Simulation summary

r²SCAN gives SrY2PdO6 in P21/c an electron effective mass m* of 2.70 m_e.